Calculated properties

Q: What does r2SCAN+U shifted to the HSE06 gap give for V2Gd2O7 (P-1, no. 2)?
A: The refractive index n (λ → ∞) is 2.08, the high-frequency dielectric constant is 4.32, the index of refraction at 589 nm is 2.14, the Δn(λ → ∞) is 0.099, the birefringence at 589 nm is 0.128 and the threshold energy for direct absorption of 1 per micrometer is 2.77 eV.

Q: What does DFT (r2SCAN) give for InZr3N (P4/mbm, no. 127)?
A: The unscreened intraband plasma energy is 2.22 eV, the lowest unscreened intraband plasma energy over electric-field directions is 2.13 eV, the lowest plasmon excitation energy is 15.68 eV, the absorptance averaged over the solar spectrum in the opaque limit is 47 %, the visible light transmission (VLT) through a 10 nm film is 22 % and the energy width ΔE of the hyperbolic window is 0.00 eV.

Task: estimate the DFT (r2SCAN) result for Al3Fe2Y (Cmcm, no. 63).
Answer: electric field gradient Vzz at Y -8.96 ×10²¹ V/m², EFG asymmetry parameter η at the Y site 0.10, electric field gradient Vzz at Fe -3.52 ×10²¹ V/m² and EFG asymmetry parameter η at the Fe site 0.08

Task: estimate the DFT (r2SCAN) result for Ta3Te4 (C2/m, no. 12).
Answer: DOS at EF with SOC 0.47 per eV per atom

Task: estimate the DFT (r2SCAN) result for the VLaGe3 (0001) surface (P63/mmc, no. 194) (V termination above LaGe3).
Answer: WF 3.32 eV

Q: What does r2SCAN+U give for Ce2SrRb3O6 (C2/m, no. 12)?
A: The local magnetic moment on Ce is 0.49 Bohr magnetons.

Q: What does r2SCAN with HSE06 band edges give for a tin-on-zinc antisite defect in SnZnAsP (I212121, no. 24) (in the growth that favours it most) (remark: further charges may be stable)?
A: The defect formation energy of the +2 charge state for EF at the valence band edge is -0.43 eV and the defect formation energy of the +1 charge state for EF at the valence band edge is 0.66 eV.

Q: What does r2SCAN+rVV10 give for Ag2LiNaCl4 (Pmn21, no. 31)?
A: The effective mass of electrons is 0.33 m_0.

Task: estimate the DFT (r2SCAN) result for a neutral nitrogen vacancy in ScY5N6 (C2/m, no. 12) (site 8j at 0.24 0.34 0.75, N-rich).
Answer: ΔEf 2.83 eV

Q: What does DFT (r2SCAN) give for AgMgSbO4 (I-4) (remark: without LO-TO splitting)?
A: The highest-frequency Γ mode without LO–TO splitting is 766 cm^-1.

Task: estimate the r2SCAN+rVV10 result for Bi2Pd3S2 (I213, no. 199).
Answer: ħω_p,a 3.44 eV, ħω_p,b 3.44 eV, ωp (E ∥ c) 3.44 eV and largest principal value of the plasma frequency tensor 3.44 eV

Q: What does r2SCAN with HSE06 band edges give for a substitutional gold impurity at the lanthanum site in A-La2O3 (remark: further charges may be stable)?
A: The (2-/4-) thermodynamic transition level above the valence band edge is 4.17 eV and the (2-/4-) thermodynamic transition level below the conduction band edge is 1.11 eV.